First-principles data

| compound | space group | system | theory | remark | result |
|---|---|---|---|---|---|
| CdPb5S6 | P-3m1 | external pressure of 2 GPa | hybrid DFT (HSE06) | - | calculated band gap 0.87 eV |
| Nb3Se8W | Cm | - | hybrid DFT (HSE06) | - | magnitude of the largest Nb magnetic moment within atomic spheres 0.55 Bohr magnetons; magnitude of the largest W magnetic moment within atomic spheres 0.21 Bohr magnetons |
| BrCs2I5U | Cm | - | r²SCAN+U | - | net spin moment 0.00 μB/atom |
| AuO2Ra | C2/m | - | DFT (r2SCAN) | - | 5d orbital population per Au atom (occupied states) 9.1; centroid of the occupied Au 5d PDOS (E_VBM = 0) -3.96 eV; 2p orbital population per O atom (occupied states) 5.2; centroid of the occupied O 2p PDOS (E_VBM = 0) -2.81 eV |
| Rb2NdTbS4 | P2/m | - | r²SCAN+rVV10 | - | energy separation between the two highest valence bands 0.00 eV |
| green phase BaCuLu2O5 | - | - | DFT (r2SCAN) | - | C44 62.0 GPa; C55 101 GPa; C66 57.1 GPa |
| GaIn2Se8Tl5 | P-42m | - | r²SCAN+rVV10 | - | mean atoms-in-molecules (AIM) charge on Tl 0.60 e; mean atoms-in-molecules (AIM) charge on In 1.12 e; mean atoms-in-molecules (AIM) charge on Ga 1.07 e; mean atoms-in-molecules (AIM) charge on Se -0.79 e |
| Al4InLa2Zn3 | P-4m2 | - | DFT (r2SCAN) | - | average imaginary part of the interband relative permittivity (800–2500 nm) 37 |
| BaPtIn4 | Pmma | - | DFT (r2SCAN) | - | width of the energy range where the principal components of Re ε differ in sign 0.00 eV; average imaginary part of the interband relative permittivity (800–2500 nm) 38 |
| FeSi2Zr | Pnma | - | DFT (r2SCAN) | - | average imaginary part of the interband relative permittivity (800–2500 nm) 20 |
| HfMg3Pt4 | Pmma | - | DFT (r2SCAN) | - | perceptual lightness L* 82; a* value 0.00; CIELAB b* 4; chroma (C*_ab) 4 |
| cubic YZn(110) grown on cubic AlSb(110) | - | - | r²SCAN+rVV10 | this method failed a lab check: work of separation | work of separation 1.82 J/m^2 |